{"compound": "Yb-Pd-Zn compound YbPdZn", "space_group": "Pnma", "method": "PET-OMat-S (machine-learned potential)", "remark": "doubtful: it relaxed to a cell whose proportions differ from the given one's by over 8%", "cell volume [Å³]": 228.7, "number of atoms in the cell": 12}
{"compound": "Nb-Co compound Nb₂Co", "space_group": "I4/mcm", "method": "PET-OMat-S (machine-learned potential)", "cell volume (Z = 4) [Å³]": 188.3, "volume per atom [Å³]": 15.69}
{"compound": "Ca₂CdAs₂ (calcium cadmium arsenide)", "space_group": "Cmc2₁", "method": "r²SCAN", "cell volume [Å³]": 509.6, "number of formula units Z": 4}
{"compound": "Sr5LaMg2Ag4", "space_group": "I4/mmm", "method": "r²SCAN", "cell volume [Å³]": 754.1, "number of formula units Z": 2}
{"compound": "SbPS₄", "space_group": "P1̄", "method": "r2SCAN+rVV10", "cell volume (72 atoms) [Å³]": 1846, "volume per atom [Å³]": 25.64}
{"compound": "Pt-Au compound PtAu", "space_group": "R3̄m", "method": "PET-OMAD-S (machine-learned potential)", "cell volume (hexagonal axes, Z = 3) [Å³]": 95.48}
{"compound": "AlBP2", "space_group": "R3m", "method": "r²SCAN", "cell volume (hexagonal axes, 12 atoms) [Å³]": 191.9}
{"compound": "Mg-Sc-Cu compound Mg₂ScCu₃", "space_group": "P4/mmm", "method": "SG4", "cell volume (6 atoms) [Å³]": 94.44}
{"compound": "Mo₃ReS₈ (molybdenum rhenium sulfide)", "space_group": "Pmm2", "method": "PBE+D3(BJ)", "cell volume [Å³]": 206.3, "number of atoms in the cell": 12, "volume per atom [Å³]": 17.19}
{"compound": "Sc₂NO", "space_group": "R3̄m", "method": "SevenNet-l3i5 (machine-learned potential)", "cell volume (hexagonal axes) [Å³]": 135.6, "number of formula units Z": 3, "volume per atom [Å³]": 11.30}
{"compound": "Ba-Sr-La-Pt compound BaSrLa₂Pt₈", "space_group": "Immm", "method": "HSE06", "cell volume [Å³]": 576.0, "number of formula units Z": 2, "volume per atom [Å³]": 24.00}
{"compound": "Zn2MoO4(SeO3)", "space_group": "P21", "method": "PBE", "cell volume [Å³]": 330.7, "number of atoms in the cell": 22}
{"compound": "Sc-Zn compound ScZn₈", "space_group": "I4/mmm", "method": "r²SCAN", "cell volume [Å³]": 271.3, "number of formula units Z": 2, "volume per atom [Å³]": 15.07}
{"compound": "Cr₂CF₂", "space_group": "R3m", "method": "r2SCAN+rVV10", "cell volume (hexagonal axes) [Å³]": 159.1, "number of atoms in the cell": 15, "volume per atom [Å³]": 10.61}
{"compound": "InI (indium iodide)", "space_group": "Cmcm", "method": "PBEsol", "cell volume (8 atoms) [Å³]": 277.2}
{"compound": "Sr3Co(CN)3", "space_group": "P63/m", "method": "r²SCAN", "cell volume [Å³]": 351.6, "number of formula units Z": 2, "volume per atom [Å³]": 17.58}
{"compound": "Rb₂C₂O₄", "space_group": "Pbam", "method": "r²SCAN", "cell volume (16 atoms) [Å³]": 256.8}
{"compound": "BaFeP₂O₈", "space_group": "C2/m", "method": "r2SCAN+U", "cell volume [Å³]": 323.5, "number of formula units Z": 2, "volume per atom [Å³]": 13.48}
{"compound": "LuAgNb₄O₁₂ (lutetium silver niobium oxide)", "space_group": "P1̄", "method": "PBEsol", "cell volume [Å³]": 310.6, "number of formula units Z": 1}
{"compound": "chalcopyrite FeCuS₂", "method": "BEEF-vdW", "cell volume [Å³]": 297.1, "number of atoms in the cell": 16}
{"compound": "LaSeF", "space_group": "Pnma", "method": "r2SCAN+rVV10", "cell volume [Å³]": 301.4, "number of atoms in the cell": 12, "volume per atom [Å³]": 25.12}
{"compound": "VScSe₂Te₂", "space_group": "P6̄m2", "method": "PBE+D3(BJ)", "cell volume (6 atoms) [Å³]": 138.4}
{"compound": "RbCs₃H₄Se₄", "space_group": "P1", "method": "HSE06", "cell volume [Å³]": 407.1, "number of formula units Z": 1}
{"compound": "BaGaH (barium gallium hydride)", "space_group": "R3̄m", "method": "r²SCAN", "cell volume (hexagonal axes, 18 atoms) [Å³]": 441.4}
{"compound": "Sc-Li-Cu compound Sc₄LiCu", "space_group": "Cmmm", "method": "PET-OMat-S (machine-learned potential)", "cell volume [Å³]": 245.9, "number of formula units Z": 2, "volume per atom [Å³]": 20.49}
{"compound": "Ba-La-Pd compound BaLa₃Pd", "space_group": "Pm3̄m", "method": "r²SCAN", "cell volume [Å³]": 206.2, "number of formula units Z": 1}
{"compound": "CaSr₃SiI₄", "space_group": "C2/m", "method": "r2SCAN+rVV10", "cell volume [Å³]": 1413, "number of atoms in the cell": 36, "volume per atom [Å³]": 39.26}
{"compound": "TaInN₂F₂", "space_group": "P4̄m2", "method": "SevenNet-0 (machine-learned potential)", "cell volume [Å³]": 70.07, "number of formula units Z": 1}
{"compound": "CaAu₂Si₂ (calcium gold silicide)", "space_group": "Fmmm", "method": "HSEsol", "cell volume (Z = 4) [Å³]": 368.7, "volume per atom [Å³]": 18.43}
{"compound": "Sc₂CS", "space_group": "P6₃/mmc", "method": "HSE06", "cell volume (Z = 2) [Å³]": 122.0}
{"compound": "Li₂AgNiCl₆ (lithium silver nickel chloride)", "space_group": "P1", "method": "r2SCAN+U", "cell volume [Å³]": 200.4, "number of formula units Z": 1}
{"compound": "Zr₃ON", "space_group": "C2/m", "method": "r²SCAN", "cell volume [Å³]": 289.2, "number of formula units Z": 4, "volume per atom [Å³]": 14.46}